Computed values

DFT (r2SCAN) run on Ti₂V₂Zn (space group I4/mmm) finished: energy above hull = 13 meV/atom, cohesive energy = 4.14 eV/atom, states at Fermi level = 1.05 per eV per atom, unenhanced Sommerfeld coefficient = 12.30 mJ/(mol K²), density = 5.78 g/cm³
DFT (r2SCAN) run on Ca₂Pd₂In₃ (space group C2/m) finished: energy above hull = 35 meV/atom, cohesive energy = 3.50 eV/atom, states at Fermi level = 0.38 per eV per atom, unenhanced Sommerfeld coefficient = 6.23 mJ/(mol K²), density = 6.60 g/cm³
DFT (r2SCAN) run on La4Sn2O (space group I4/mmm) finished: energy above hull = 34 meV/atom, cohesive energy = 5.07 eV/atom, states at Fermi level = 0.47 per eV per atom, unenhanced Sommerfeld coefficient = 7.70 mJ/(mol K²), density = 6.39 g/cm³, formation energy with spin-orbit coupling = -1.490 eV/atom
DFT (r2SCAN) run on Ba6Pd2AgAu (space group R3) finished: energy above hull = 48 meV/atom, cohesive energy = 3.11 eV/atom, states at Fermi level = 0.49 per eV per atom, unenhanced Sommerfeld coefficient = 11.5 mJ/(mol K²), density = 5.21 g/cm³, formation energy with spin-orbit coupling = -0.430 eV/atom
DFT (r2SCAN) run on Ca5Mg4 (space group I4/mmm) finished: energy above hull = 77 meV/atom, cohesive energy = 1.93 eV/atom, states at Fermi level = 0.65 per eV per atom, unenhanced Sommerfeld coefficient = 13.68 mJ/(mol K²), density = 1.70 g/cm³
DFT (r2SCAN) run on YSc₂Al₉ (space group P4/mmm) finished: energy above hull = 15 meV/atom, cohesive energy = 4.17 eV/atom, states at Fermi level = 0.29 per eV per atom, unenhanced Sommerfeld coefficient = 8.2 mJ/(mol K²), density = 3.29 g/cm³
DFT (r2SCAN) run on Mg2FeRuGe2 (space group Ibam) finished: energy above hull = 45 meV/atom, cohesive energy = 3.94 eV/atom, states at Fermi level = 0.23 per eV per atom, unenhanced Sommerfeld coefficient = 3.18 mJ/(mol K²), density = 5.82 g/cm³
DFT (r2SCAN) run on Ir₅CuAl₄ (space group P4/mmm) finished: energy above hull = 27 meV/atom, cohesive energy = 6.21 eV/atom, states at Fermi level = 0.23 per eV per atom, unenhanced Sommerfeld coefficient = 5.4 mJ/(mol K²), density = 14.14 g/cm³, formation energy with spin-orbit coupling = -0.793 eV/atom
DFT (r2SCAN) run on YNiPtGa (space group P6₃mc) finished: energy above hull = 75 meV/atom, cohesive energy = 5.17 eV/atom, states at Fermi level = 0.58 per eV per atom, unenhanced Sommerfeld coefficient = 5.48 mJ/(mol K²), density = 9.75 g/cm³, formation energy with spin-orbit coupling = -0.833 eV/atom
r2SCAN+rVV10 run on AgTa₂S₄ (space group P3m1) finished: energy above hull = 24 meV/atom, cohesive energy = 5.62 eV/atom, states at Fermi level = 0.35 per eV per atom, unenhanced Sommerfeld coefficient = 5.81 mJ/(mol K²), density = 7.61 g/cm³, formation energy with spin-orbit coupling = -1.021 eV/atom
DFT (r2SCAN) run on Pa₂NHTe₂ (space group Ibam) finished: energy above hull = 39 meV/atom, cohesive energy = 5.34 eV/atom, states at Fermi level = 0.49 per eV per atom, unenhanced Sommerfeld coefficient = 6.96 mJ/(mol K²), density = 9.78 g/cm³, formation energy with spin-orbit coupling = -1.275 eV/atom
DFT (r2SCAN) run on NaCa₂OsO₆ (space group P2₁/c) finished: energy above hull = 0.0 meV/atom, cohesive energy = 5.22 eV/atom, states at Fermi level = 0.16 per eV per atom, unenhanced Sommerfeld coefficient = 3.7 mJ/(mol K²), density = 5.22 g/cm³, formation energy with spin-orbit coupling = -2.181 eV/atom